Computed values

Si, doped with 10^19.55 cm⁻³ Ga, grown at 900 °C
functional: VASP (PBEsol)
log10 p (cm^-3): 19.55
log₁₀(compensating charge density/cm⁻³): 12.96
log₁₀ of the solubility C_sol in cm⁻³: 19.88

zinc-doped GaAs with a dopant concentration of 10^17.44 cm⁻³, annealed at 600 °C after growth at 800 °C, an anion share of 0.7 and a hydrogen partial pressure of 10^−4 bar
functional: VASP (PBEsol)
log10 p (cm^-3): 17.40
acceptor binding energy: 0.0212 eV
log₁₀(compensating charge density/cm⁻³): 14.69
supersaturation (μ − μ_sat): -1.29 eV

GaAs, doped with 10^15.5 cm⁻³ Hg, grown at 550 °C with anion share 0.42
functional: VASP (PBEsol)
log10 p (cm^-3): 16.42
supersaturation (μ − μ_sat): -0.248 eV

GaSb with 10^18.85 zinc dopant atoms per cubic centimetre, synthesized at 700 °C with the anion share set to 1
functional: VASP (PBEsol)
log10 p (cm^-3): 19.26
acceptor binding energy: 0.0105 eV
supersaturation (μ − μ_sat): -0.951 eV

GaAs, doped with 10^16.91 cm⁻³ Be, grown at 650 °C with anion share 0.1
functional: our DFT code (r2SCAN)
log10 p (cm^-3): 16.91
log₁₀ of the solubility C_sol in cm⁻³: 19.59
supersaturation (μ − μ_sat): -0.869 eV

SnSe with 10^15 silver dopant atoms per cubic centimetre, synthesized at 500 °C with the anion share set to 1
functional: HSE (33% exact exchange) defect energies in mass action
log10 p (cm^-3): 19.03
log₁₀(compensating charge density/cm⁻³): 14.11
supersaturation (μ − μ_sat): -0.732 eV

Na-doped (10^18.8 cm⁻³) SnSe alloyed with 20% SnS and grown at 400 °C with an anion share of 1
functional: VASP (PBEsol with hybrid band edges)
log10 p (cm^-3): 18.90
log₁₀(compensating charge density/cm⁻³): 12.39
supersaturation (μ − μ_sat): -0.282 eV

Cu2O with 10^15 nitrogen dopant atoms per cubic centimetre, synthesized at 1100 °C with the anion share set to 0
functional: our DFT code (r2SCAN)
log10 p (cm^-3): 20.52
acceptor binding energy: 0.160 eV
log₁₀(compensating charge density/cm⁻³): 17.31
supersaturation (μ − μ_sat): -0.659 eV

ZnTe with 10^17.5 arsenic dopant atoms per cubic centimetre, synthesized at 500 °C with the anion share set to 0
functional: VASP (PBEsol with hybrid band edges)
log10 p (cm^-3): 17.41
acceptor binding energy: 0.0495 eV
log₁₀ of the solubility C_sol in cm⁻³: 18.24
supersaturation (μ − μ_sat): -0.218 eV

GaAs, doped with 10^18.2 cm⁻³ Cd, grown at 900 °C with anion share 0
functional: VASP (PBEsol with hybrid band edges)
log10 p (cm^-3): 18.09
log₁₀(compensating charge density/cm⁻³): 14.18
supersaturation (μ − μ_sat): -0.0753 eV

SnSe with 10^18.8 sodium dopant atoms per cubic centimetre, synthesized at 700 °C with the anion share set to 1
functional: our DFT code (r2SCAN)
log10 p (cm^-3): 20.40
acceptor binding energy: 0.00104 eV
log₁₀(compensating charge density/cm⁻³): 15.6
supersaturation (μ − μ_sat): -0.467 eV

GeSi grown at 900 °C with 25% Si and Ga doping of 10^19.45 cm⁻³
functional: HSE (25% exact exchange in Si, 33% in Ge) defect energies with mass action
log10 p (cm^-3): 19.45
supersaturation (μ − μ_sat): -0.605 eV

cubic-phase BN containing 10^19.5 Be atoms/cm³ after growth at 1100 °C with anion share 1
functional: our DFT code (r2SCAN)
log10 p (cm^-3): 18.99
acceptor binding energy: 0.174 eV
supersaturation (μ − μ_sat): 0.542 eV

diamond (C) containing 10^18.75 B atoms/cm³, synthesized in 10^−3 bar of hydrogen at 900 °C and subsequently heat-treated at 575 °C
functional: VASP (PBEsol with hybrid band edges)
remark: hydrogen from H2 or its compound with the anion, whichever gives it the lower chemical potential
log10 p (cm^-3): 16.36
log₁₀ of the solubility C_sol in cm⁻³: 17.41
supersaturation (μ − μ_sat): 0.527 eV

BAs with 10^18.65 beryllium dopant atoms per cubic centimetre, synthesized at 900 °C with the anion share set to 0.24
functional: VASP (PBEsol with hybrid band edges)
log10 p (cm^-3): 18.65
acceptor binding energy: 0.0474 eV
log₁₀ of the solubility C_sol in cm⁻³: 19.22
supersaturation (μ − μ_sat): -0.269 eV

GaAs with 10^18.5 zinc dopant atoms per cubic centimetre, synthesized at 520 °C with the anion share set to 1
functional: our DFT code (r2SCAN)
log10 p (cm^-3): 18.50
supersaturation (μ − μ_sat): -0.395 eV

10^18.5 cm⁻³ B-doped germanium grown at a temperature of 900 °C
functional: our DFT code (r2SCAN)
log10 p (cm^-3): 18.56
acceptor binding energy: 0.00697 eV
log₁₀ of the solubility C_sol in cm⁻³: 18.97

silicon containing 10^20.4 Ga atoms/cm³ and 10^20 Sn atoms/cm³ as grown in a 10^−3 bar hydrogen ambient at 1200 °C
functional: HSE (25% exact exchange in Si, 33% in Ge) defect energies with mass action
log10 p (cm^-3): 20.40

WSe2 with 10^20 tantalum dopant atoms per cubic centimetre, synthesized at 900 °C with the anion share set to 0.75
functional: VASP (PBEsol)
log10 p (cm^-3): 20.00
log₁₀ of the solubility C_sol in cm⁻³: 21.00
supersaturation (μ − μ_sat): -0.549 eV

Cd-doped (10^20.3 cm⁻³) GaAs alloyed with 50% GaSb and grown at 500 °C with an anion share of 0.8
functional: our DFT code (r2SCAN)
log10 p (cm^-3): 20.30
log₁₀ of the solubility C_sol in cm⁻³: 19.71
supersaturation (μ − μ_sat): 0.251 eV

BP with 10^20.4 beryllium dopant atoms per cubic centimetre, synthesized at 725 °C with the anion share set to 0.3
functional: VASP (PBEsol)
log10 p (cm^-3): 20.35
acceptor binding energy: 0.0710 eV
log₁₀(compensating charge density/cm⁻³): 18.98
supersaturation (μ − μ_sat): 0.628 eV

zinc-doped AlSb with a dopant concentration of 10^19.3 cm⁻³, annealed at 400 °C after growth at 600 °C, an anion share of 0.9 and a hydrogen partial pressure of 10^−1 bar
functional: VASP (PBEsol with hybrid band edges)
log10 p (cm^-3): 19.29
acceptor binding energy: 0.0335 eV
supersaturation (μ − μ_sat): -0.0919 eV

CuGaS2 containing 10^15 Zn atoms/cm³, grown at 920 °C, anion richness 1 (0 = anion-poor, 1 = anion-rich) and copper share 1
functional: VASP (PBEsol with hybrid band edges)
log10 p (cm^-3): 18.03
log₁₀(compensating charge density/cm⁻³): 19.46
supersaturation (μ − μ_sat): -1.57 eV

10^19.35 cm⁻³ B-doped silicon grown at a temperature of 1200 °C
functional: VASP (PBEsol with hybrid band edges)
log10 p (cm^-3): 19.35
log₁₀ of the solubility C_sol in cm⁻³: 19.95
supersaturation (μ − μ_sat): -0.299 eV